WHf₄N₄ [I4/m]
functional: BEEF-vdW
volume of the conventional unit cell (18 atoms): 223.2 Å³
volume per atom: 12.40 Å³

carbon diselenide [Pbcn]
functional: rVV10
volume of the conventional unit cell (12 atoms): 342.7 Å³